Calculated properties

Calculations on monoclinic Zr2WAlN4 (Cm) with rev-vdW-DF2 yield a conventional cell volume (16 atoms) of 178.5 Å³.
With HSE06 hybrid DFT, we obtain for tetragonal TiPt2Ni (P4/mmm) a conventional cell volume (Z = 1) of 55.14 Å³.
Calculations on NaNbSe2 (P63/mmc) with vdW-DF-cx yield a conventional cell volume of 163.7 Å³, a number of formula units Z of 2 and a volume per atom of 20.46 Å³.
With r²SCAN+rVV10, we obtain for trigonal MgIn2Te2I2 (P3m1) a conventional cell volume (7 atoms) of 248.2 Å³.
With PBE+D3(BJ), we obtain for monoclinic SnPtS4 (P2/m) a conventional cell volume (6 atoms) of 119.9 Å³.
Calculations on orthorhombic MgRh2Ir (Imm2) with r2SCAN meta-GGA yield a conventional cell volume (Z = 2) of 113.7 Å³.
Calculations on rhombohedral Y3Ga3Zn2N2 (R-3m) with r2SCAN meta-GGA yield a conventional cell volume (hexagonal axes, 60 atoms) of 1152 Å³.
Calculations on CaB2SnO6 (R-3) with GGA-PBEsol yield a conventional cell volume (hexagonal axes, 30 atoms) of 329.8 Å³.
Calculations on hexagonal iron iodate (P63) with r²SCAN+U yield a conventional cell volume of 392.3 Å³ and a number of atoms in the cell of 26.
With r2SCAN meta-GGA, we obtain for TiZr2Ta5Si4 (Cmm2) a conventional cell volume of 400.2 Å³, a number of formula units Z of 2 and a volume per atom of 16.68 Å³.
With vdW-DF, we obtain for orthorhombic SrLaIr (Cmcm) a conventional cell volume (12 atoms) of 400.7 Å³.
Calculations on monoclinic LiNb3O6 (C2/m) with r2SCAN meta-GGA yield a conventional cell volume of 466.8 Å³ and a number of atoms in the cell of 40.